Simulation summary

At the PET-OMAD-S (machine-learned potential) level, W2Mo (I4/mmm) shows a unit cell volume (Z = 2) of 93.46 Å³. According to DFT-PBEsol, orthorhombic AuIn (Pnma, no. 62) has a unit cell volume (Z = 4) of 165.9 Å³. According to DFT (r2SCAN), monoclinic CsPd(SO$_{4}$)$_{2}$ (C2/m, no. 12) has a unit cell volume of 379.7 Å³, a number of atoms in the cell of 24 and a volume per atom of 15.82 Å³. At the DFT (r2SCAN) level, jeppeite (potassium hexatitanate) shows a unit cell volume (Z = 2) of 533.0 Å³. At the r²SCAN+rVV10 level, příbramite (copper antimony diselenide) shows a unit cell volume of 375.8 Å³, a number of formula units Z of 4 and a volume per atom of 23.49 Å³. At the TM level, hexagonal NiAuCo$_{3}$In (P$\bar{6}$m2, no. 187) shows a unit cell volume (Z = 1) of 80.53 Å³. According to DFT-PBEsol, orthorhombic MnFeCo$_{3}$Ni$_{3}$ (Cmmm, no. 65) has a unit cell volume (32 atoms) of 338.4 Å³. At the MACE-MPA-0 (machine-learned potential) level, Cd2SnSiN4 (Pc) shows a unit cell volume of 225.7 Å³ and a number of formula units Z of 2. At the SCAN level, tetragonal Cs$_{2}$SnCl$_{5}$Br (I4mm, no. 107) shows a unit cell volume (Z = 2) of 579.1 Å³ and a volume per atom of 32.17 Å³. According to DFT (r2SCAN), monoclinic SrNpF$_{5}$ (Cc, no. 9) has a unit cell volume (28 atoms) of 383.9 Å³. At the r²SCAN+D3(BJ) level, trigonal InAl$_{3}$P$_{3}$Sb (P3m1, no. 156) shows a unit cell volume of 188.5 Å³ and a number of atoms in the cell of 8. At the DFT (r2SCAN) level, hexagonal Lu$_{2}$Co$_{3}$Ru (P6$_{3}$/mmc, no. 194) shows a unit cell volume (12 atoms) of 183.8 Å³. At the r²SCAN+rVV10 level, K2CaCrCl6 (P-1) shows a unit cell volume of 506.4 Å³ and a number of formula units Z of 2. At the DFT (r2SCAN) level, Sc23TcSe24S24 (P1) shows a unit cell volume (Z = 1) of 1542 Å³ and a volume per atom of 21.42 Å³. According to hybrid DFT (HSE06), K3Y2LuTe6 (C2/m) has a unit cell volume of 848.6 Å³ and a number of formula units Z of 2. At the DFT-PBE level, cubic Hf$_{3}$Sn (Fm$\bar{3}$m, no. 225) shows a unit cell volume of 350.4 Å³ and a number of formula units Z of 4. At the r²SCANh level, orthorhombic Al$_{4}$PAsSb$_{2}$ (Amm2, no. 38) shows a unit cell volume of 402.8 Å³ and a number of formula units Z of 2. At the DFT (r2SCAN) level, orthorhombic SrAg$_{2}$SiS$_{4}$ (I222, no. 23) shows a unit cell volume (Z = 2) of 352.0 Å³. According to SevenNet-0+D3(BJ) (machine-learned potential), CSiO4 (P-6m2) has a unit cell volume (Z = 2) of 162.9 Å³ and a volume per atom of 13.58 Å³. According to DFT-PBEsol, orthorhombic Co$_{2}$PtCu$_{3}$ (Amm2, no. 38) has a unit cell volume (Z = 2) of 142.1 Å³. According to DFT (r2SCAN), monoclinic BaF$_{3}$ (P2$_{1}$/m, no. 11) has a unit cell volume (Z = 2) of 123.4 Å³. According to DFT (r2SCAN), orthorhombic LaYPd$_{2}$In$_{4}$ (Amm2, no. 38) has a unit cell volume of 367.0 Å³, a number of atoms in the cell of 16 and a volume per atom of 22.94 Å³. At the DFT (r2SCAN) level, monoclinic Ti$_{2}$TaNbCo$_{4}$Al$_{4}$ (Cm, no. 8) shows a unit cell volume of 330.5 Å³ and a number of formula units Z of 2. At the DFT-PBEsol level, tetragonal Co$_{2}$MnFe (P4/mmm, no. 123) shows a unit cell volume (Z = 1) of 44.49 Å³.